Computed values

When tetragonal Pt4NiSr2Si3 in #115 is calculated with r2SCAN meta-GGA, the electric field gradient V_zz at Sr is 1.55 ×10²¹ V/m², the Sr quadrupolar asymmetry parameter η_Q is 0.42, the abs(C_Q) for Sr is 11.4 MHz, the highest pure quadrupole resonance frequency of strontium is 1.87 MHz, the electric field gradient V_zz at Ni is -3.23 ×10²¹ V/m² and the Ni quadrupolar asymmetry parameter η_Q is 0.53. When rhombohedral VZrHf2N4 in #160 is calculated with PET-MAD-S 1.6 (machine-learned potential), the mean atomic volume is 11.0 Å³ per atom. We ran GGA-PBEsol on tetragonal Al4ZnCu in #141 and found that its min. optical phonon freq. at Γ (imag. as negative) is 132.1 cm^-1, its phonon-limited in-plane resistivity ρ_ab at 300 K is 7.104 μΩ·cm, its phonon contribution to the c-axis resistivity at 300 K is 6.646 μΩ·cm, its electron-phonon mass enhancement parameter λ is 0.301 and its mean free path of electrons at 300 K is 18.99 nm. We ran r2SCAN meta-GGA on orthorhombic SnCaSrN in #63 and found that its Sn 5s PDOS per atom integrated over occupied states is 1.6, its normalized first moment of the occupied Sn 5s projected density of states about E_F is -7.21 eV, its Sn 5p PDOS per atom integrated over occupied states is 3.0, its normalized first moment of the occupied Sn 5p projected density of states about E_F is -2.17 eV, its N 2p PDOS per atom integrated over occupied states is 4.8 and its normalized first moment of the occupied N 2p projected density of states about E_F is -1.21 eV. When C16H12Cd3N2O16 in P-1 is calculated with r2SCAN+rVV10, the band gap pressure coefficient is -22.9 meV/GPa, the computed derivative of the band gap with respect to ln V is 0.66 eV, the computed volume deformation potential of the minimum direct band gap is 1.16 eV and the bulk modulus under hydrostatic loading is 28.7 GPa. We ran DD-RSH-CAM on V on Ga's site in Na2Ga2GeO6 in C2/m and found that its (+2/+1) defect level below the bottom of the conduction band is 6.33 eV, its (+1/0) defect level above the top of the valence band is 3.18 eV, its (+1/0) defect level below the bottom of the conduction band is 3.99 eV and its (0/−1) defect level above the top of the valence band is 5.95 eV. We ran r2SCAN+rVV10 on R-3m Bi2Te2S(0001) on Immm CsS(101) and found that its separation work is 0.21 J/m^2 and its shortest nearest-neighbor distance across the interface is 3.82 Å. We ran r2SCAN meta-GGA on a neutral Ni vacancy in Ni7Pt in Fm-3m (site 4a at 0 0 0, Ni-rich) and found that its formation energy of the unrelaxed defect is 1.41 eV and its total magnetic moment change ΔM is -0.8 μB.